DFT results

When Sc12HfIn3 (P4/mmm) is calculated with r²SCAN, the unit cell volume (Z = 1) is 374.6 Å³.
We ran rev-vdW-DF2 on rhombohedral TlInZrBr6 (#146) and found that its volume of the unit cell (hexagonal axes) is 868.3 Å³ and its number of formula units Z is 3.
We ran vdW-DF3-opt2 on tetragonal Na3MoO4Cl (#129) and found that its unit cell volume is 295.9 Å³ and its number of formula units Z is 2.
When HfTeO5 (Cc) is calculated with r²SCAN, the conventional cell volume (Z = 4) is 334.3 Å³ and the volume per atom is 11.94 Å³.
We ran GGA-PBEsol on monoclinic Mn3Pt7 (#12) and found that its cell volume V (Z = 2) is 289.5 Å³ and its volume per atom is 14.47 Å³.
We ran r²SCAN on C15 HfFe2 and found that its volume of the conventional unit cell (Z = 8) is 347.8 Å³.
We ran r2SCAN+rVV10 on ScGeS3 (C2/m) and found that its volume of the conventional unit cell (Z = 4) is 439.4 Å³.
We ran PW91 on VCo2Sn (Fm-3m) and found that its unit cell volume is 218.4 Å³, its number of formula units Z is 4 and its volume per atom is 13.65 Å³.
When triclinic KGaSi7Te12 (#1) is calculated with HSE, the unit cell volume is 970.4 Å³, the number of atoms in the cell is 21 and the volume per atom is 46.21 Å³.
When monoclinic B2In2PAs3 (#8) is calculated with HSE, the cell volume (Z = 2) is 317.8 Å³.
We ran HSEsol on orthorhombic FrCs3Br4 (#65) and found that its unit cell volume is 760.2 Å³ and its number of formula units Z is 2.
We ran rev-vdW-DF2 on trigonal Mo2Se3Te (#156) and found that its unit cell volume is 129.7 Å³ and its number of formula units Z is 1.
We ran GGA-PBEsol on orthorhombic ScW2B4 (#71) and found that its cell volume V is 137.9 Å³ and its number of atoms in the cell is 14.
When tetragonal Ba3Mn2Hg2As2 (#139) is calculated with r²SCAN, the unit-cell volume (18 atoms) is 521.8 Å³.
When CuAu-ordered GaAs0.5Sb0.5 is calculated with PBEsol+D3(BJ), the conventional cell volume is 99.90 Å³ and the number of atoms in the cell is 4.
We ran HSE on Y2BiPS2 (P-4m2) and found that its unit cell volume is 131.8 Å³ and its number of formula units Z is 1.